Simulation summary

1. VNb3O8 (Cm, No. 8): r2SCAN+U total spin moment 3.02 μB per formula unit
2. Ba3Ru2P4 (I4/mmm): r2SCAN (remark: the magnetic order is undecided) total spin moment 0.77 μB per formula unit
3. Au4Ba3Se4F2 (Fmmm, No. 69): r2SCAN+rVV10 total spin moment 0.00 μB per formula unit
4. Pb17PtZr6Ti12O54 (Pm): r2SCAN total spin moment 0.00 μB per formula unit
5. PdNa2O2 (Immm, No. 71): PBE total spin moment 0.00 μB per formula unit
6. InSiPS2 (P21/c): r2SCAN+rVV10 total spin moment 0.00 μB per formula unit
7. AlNaCs2F6 (Fm-3m, No. 225): r2SCAN+rVV10 total spin moment 0.00 μB per formula unit
8. Ta10NiBa4O30 (C2, No. 5): r2SCAN+U total spin moment 2.00 μB per formula unit
9. AlCa (P21/m, No. 11): r2SCAN total spin moment 0.00 μB per formula unit
10. NiFe2Co (Cmmm, No. 65): PBEsol (remark: another spin order may be lower) total spin moment 7.35 μB per formula unit
11. PbNi2Tb6 (Immm, No. 71): r2SCAN (remark: 4f moments left out) total spin moment 0.00 μB per formula unit
12. ZnOHBr (P21, No. 4): r2SCAN+rVV10 total spin moment 0.00 μB per formula unit
13. Bi2CeLi3 (P-3m1, No. 164): SCAN+rVV10 (remark: other calculations of this phase find no net moment) total spin moment 1.01 μB per formula unit
14. NiMn3Ca2As4 (P-4m2, No. 115): r2SCAN (remark: another spin order may be lower) total spin moment 12.78 μB per formula unit
15. Ti3Sb (Pm-3m, No. 221): r2SCAN total spin moment 0.00 μB per formula unit
16. BaMgTl (P63/mmc): r2SCAN total spin moment 0.00 μB per formula unit